{"compound": "LaNi2AsN", "space_group": "Cmcm", "method": "r2SCAN meta-GGA", "max. phonon frequency [cm⁻¹]": 526, "average phonon frequency ⟨ω⟩ [cm⁻¹]": 205, "Debye temperature from the mean phonon frequency [K]": 393, "maximum phonon gap width Δω_max [cm⁻¹]": 89, "zero-point energy correction [meV/atom]": 38.1, "specific isochoric heat capacity cv at T = 298 K [J/g·K]": 0.328}